Simulation summary

Formula	Space group	Theory	Remark	Result
ordered ZnSnSb₀.₅As₁.₅	C2, monoclinic	HSE06 + spin-orbit coupling	-	zero-doping Seebeck coefficient at room temperature in the third most conductive principal direction -718 uV/K; zero-doping Seebeck coefficient at 600 K in the third most conductive principal direction -354 uV/K; zero-doping Seebeck coefficient at 900 K in the third most conductive principal direction -238 uV/K
TaO₂ (tantalum oxide)	I4₁/a, tetragonal	r²SCAN + spin-orbit coupling	The undoped crystal's own electrons and holes change the coefficient by 10 μV/K or more up to 10¹⁸ per cm³ at 300 K, up to 10²⁰ at 600 K and up to 10²⁰ at 900 K, and the second set's often at heavier doping and lower temperature too. Those values, of which some even have their sign reversed, hang on the gap, and on giving electrons and holes the same relaxation time. r2SCAN usually makes a gap too narrow. HSE06 gives these bands a gap of 1.07 eV	intrinsic Seebeck coefficient at room temperature -456 uV/K; intrinsic Seebeck coefficient at 600 K -293 uV/K; intrinsic Seebeck coefficient at 900 K -241 uV/K
Cu2MgSiSe4	I-42m	r²SCAN + spin-orbit coupling	-	intrinsic Seebeck coefficient at 900 K -478 uV/K
gamma-orthorhombic B	-	r²SCAN + spin-orbit coupling	-	intrinsic Seebeck coefficient at 900 K -203 uV/K
BiSb₃Te₆	R3m, rhombohedral	r²SCAN + spin-orbit coupling	The undoped crystal's own electrons and holes change the coefficient by 10 μV/K or more up to 10¹⁹ per cm³ at 300 K, up to 10¹⁹ at 600 K and up to 10²⁰ at 900 K, and the second set's often at heavier doping and lower temperature too. Those values hang on the gap, and on giving electrons and holes the same relaxation time. r2SCAN usually makes a gap too narrow. HSE06 gives these bands a gap of 0.13 eV	thermoelectric power of the undoped crystal parallel to the a axis at room temperature 131 uV/K; thermoelectric power of the undoped crystal parallel to the a axis at 600 K 56 uV/K
kesterite Cu2ZnSnSe4	I-4	r²SCAN + spin-orbit coupling	The undoped crystal's own electrons and holes change the coefficient by 10 μV/K or more up to 10¹⁹ per cm³ at 300 K, up to 10²⁰ at 600 K and up to 10²⁰ at 900 K, and the second set's often at heavier doping and lower temperature too. Those values, of which some even have their sign reversed, hang on the gap, and on giving electrons and holes the same relaxation time. r2SCAN usually makes a gap too narrow. HSE06 gives these bands a gap of 0.75 eV	thermoelectric power of the undoped crystal parallel to the a axis at room temperature -96 uV/K; thermoelectric power of the undoped crystal parallel to the a axis at 600 K -83 uV/K; thermoelectric power of the undoped crystal parallel to the a axis at 900 K -88 uV/K; intrinsic c-axis thermopower at room temperature -90 uV/K; intrinsic c-axis thermopower at 600 K -68 uV/K; intrinsic c-axis thermopower at 900 K -42 uV/K
SrSn4Te5	Immm	HSE06 + spin-orbit coupling	-	intrinsic c-axis thermopower at room temperature 158 uV/K; intrinsic c-axis thermopower at 600 K 85 uV/K; intrinsic c-axis thermopower at 900 K 34 uV/K
MgCd₂Se₃ (magnesium cadmium selenide)	Imm2, orthorhombic	r²SCAN + spin-orbit coupling	-	intrinsic Seebeck coefficient at 900 K -676 uV/K